When Se2S in P1, triclinic (-3.6% (001) biaxial strain) is calculated with N12-SX, the theoretical E_gap is 2.36 eV. When Ba4CrPa3O12 in Im-3m is calculated with HSE, the theoretical E_gap is 0.22 eV.